First-principles data

crystal & space group & functional & remark & result \\
\hline
cubic In$_{4}$SbN$_{3}$ & P$\bar{4}$3m & DFT (PBEsol) & - & conventional cell volume 155.0 Å³; number of formula units Z 1 \\
rhombohedral CdPO$_{3}$ & R3 & SevenNet-l3i5 (machine-learned potential) & - & conventional cell volume (hexagonal axes) 534.5 Å³; number of formula units Z 6 \\
tetragonal AgMgBa$_{6}$ & I4/mmm & PET-OMat-S (machine-learned potential) & - & conventional cell volume (16 atoms) 821.8 Å³ \\
rhombohedral NiMg$_{3}$Cl$_{8}$ & R$\bar{3}$m & r²SCAN+U+rVV10 & - & conventional cell volume (hexagonal axes) 776.5 Å³; number of atoms in the cell 36 \\
In2TeS & Ima2 & PET-OMat-S (machine-learned potential) & - & conventional cell volume 490.4 Å³; number of formula units Z 4; volume per atom 30.65 Å³ \\
hexagonal silver chloride & P6$_{3}$mc & DFT (PBE) & - & conventional cell volume (4 atoms) 114.2 Å³ \\
CsRbAs3 & Fmmm & DFT-LDA & - & conventional cell volume (Z = 8) 1383 Å³ \\
cubic ZnRuMnV & F$\bar{4}$3m & r2SCAN meta-GGA & doubtful & conventional cell volume 213.6 Å³; number of atoms in the cell 16 \\